Sc2GeN [P63/mmc] / r²SCAN+rVV10, quasi-harmonic to first order, at constant pressure, with the electrons' part, if any / r2SCAN-calculated heat capacity Cp at 300 K: 86.4 J/(mol K)
CdAl4As4S [R3m] / r²SCAN, quasi-harmonic to first order, at constant pressure, with the electrons' part, if any / r2SCAN-calculated heat capacity Cp at 300 K: 223 J/(mol K)
Rh4As3 [Pnma] / r²SCAN, quasi-harmonic to first order, at constant pressure, with the electrons' part, if any / r2SCAN-calculated heat capacity Cp at 300 K: 168.7 J/(mol K)
Hf3Ni2Si3 [Cmcm] / r²SCAN, quasi-harmonic to first order, at constant pressure, with the electrons' part, if any / r2SCAN-calculated heat capacity Cp at 300 K: 183.2 J/(mol K)
AlAsO4 [I41md] / r²SCAN, quasi-harmonic to first order, at constant pressure, with the electrons' part, if any / r2SCAN-calculated heat capacity Cp at 300 K: 97.8 J/(mol K)
MoRhP [Pnma] / r²SCAN, quasi-harmonic to first order, at constant pressure, with the electrons' part, if any / r2SCAN-calculated heat capacity Cp at 300 K: 67.8 J/(mol K)
Sc3Au3Sb4 [I-43d] / r²SCAN, quasi-harmonic to first order, at constant pressure, with the electrons' part, if any / r2SCAN-calculated heat capacity Cp at 300 K: 249 J/(mol K)
tetragonal ZrO2 / r²SCAN, quasi-harmonic to first order, at constant pressure, with the electrons' part, if any / r2SCAN-calculated heat capacity Cp at 300 K: 57.9 J/(mol K) [observed: heat capacity = 51.6 J/(mol K) (tetragonal, ceramic, 298 K)]
CaFe2O4-type BaLa2O4 / r²SCAN, quasi-harmonic to first order, at constant pressure, with the electrons' part, if any / r2SCAN-calculated heat capacity Cp at 300 K: 158.2 J/(mol K)
Pt2HfO6 [P-31m] / r²SCAN, quasi-harmonic to first order, at constant pressure, with the electrons' part, if any / r2SCAN-calculated heat capacity Cp at 300 K: 164.7 J/(mol K)
Lu2RuAl [P4/mmm] / r²SCAN, quasi-harmonic to first order, at constant pressure, with the electrons' part, if any / r2SCAN-calculated heat capacity Cp at 300 K: 97.2 J/(mol K)
B21O24N5 [C2] / r²SCAN, quasi-harmonic to first order, at constant pressure, with the electrons' part, if any (remark: relaxed again to a c axis 7% shorter than its try's) / r2SCAN-calculated heat capacity Cp at 300 K: 590 J/(mol K)
LuPuO4 [R-3m] / r²SCAN, quasi-harmonic to first order, at constant pressure, with the electrons' part, if any / r2SCAN-calculated heat capacity Cp at 300 K: 121.8 J/(mol K)
CoAlO3 [R3c] / r²SCAN, quasi-harmonic to first order, at constant pressure, with the electrons' part, if any / r2SCAN-calculated heat capacity Cp at 300 K: 81.0 J/(mol K)
GaAl7O12 [R-3] / r²SCAN, quasi-harmonic to first order, at constant pressure, with the electrons' part, if any / r2SCAN-calculated heat capacity Cp at 300 K: 328 J/(mol K)
HfN [R-3m] / r²SCAN, quasi-harmonic to first order, at constant pressure, with the electrons' part, if any / r2SCAN-calculated heat capacity Cp at 300 K: 40.2 J/(mol K) [observed: HfN (Fm-3m): heat capacity = 39.4 J/(mol K) (298.15 K)]
double perovskite Sr2InTaO6 / r²SCAN, quasi-harmonic to first order, at constant pressure, with the electrons' part, if any / r2SCAN-calculated heat capacity Cp at 300 K: 206 J/(mol K)
Cu4AgSn [F-43m] / r²SCAN, quasi-harmonic to first order, at constant pressure, with the electrons' part, if any / r2SCAN-calculated heat capacity Cp at 300 K: 151.8 J/(mol K)
Ti5Te4 [I4/m] / r²SCAN, quasi-harmonic to first order, at constant pressure, with the electrons' part, if any / r2SCAN-calculated heat capacity Cp at 300 K: 221.4 J/(mol K)
PbGd4Se3 [I4/mmm] / r²SCAN+rVV10, quasi-harmonic to first order, at constant pressure, with the electrons' part, if any / r2SCAN-calculated heat capacity Cp at 300 K: 200.0 J/(mol K)
epsilon-Cu3Sn [Pmmn] / r²SCAN, quasi-harmonic to first order, at constant pressure, with the electrons' part, if any / r2SCAN-calculated heat capacity Cp at 300 K: 101.2 J/(mol K) [observed: heat capacity = 101 J/(mol K) (orthorhombic Cu3Ti type)]
MgMnNi4Ge2 [Fd-3m] / r²SCAN, quasi-harmonic to first order, at constant pressure, with the electrons' part, if any / r2SCAN-calculated heat capacity Cp at 300 K: 196.0 J/(mol K)
NaTa3O8 [P21/c] / r²SCAN, quasi-harmonic to first order, at constant pressure, with the electrons' part, if any / r2SCAN-calculated heat capacity Cp at 300 K: 227 J/(mol K)
CoNiB [P4/mbm] / r²SCAN, quasi-harmonic to first order, at constant pressure, with the electrons' part, if any / r2SCAN-calculated heat capacity Cp at 300 K: 63.6 J/(mol K)